{"compound": "MoNi3", "space_group": "Pmmm", "method": "SG4", "volume of the unit cell [Å³]": 46.33, "number of formula units Z": 1, "volume per atom [Å³]": 11.58}
{"compound": "AsBi3Se3", "space_group": "P21/m", "method": "DFT (PBEsol)", "volume of the unit cell [Å³]": 403.4, "number of atoms in the cell": 14}
{"compound": "NScSnZr", "space_group": "P-3m1", "method": "DFT (PBEsol)", "volume of the unit cell [Å³]": 133.5, "number of formula units Z": 2}
{"compound": "BaSr2AlO4F", "space_group": "I4/mcm", "method": "DFT (r2SCAN)", "volume of the unit cell (36 atoms) [Å³]": 533.5}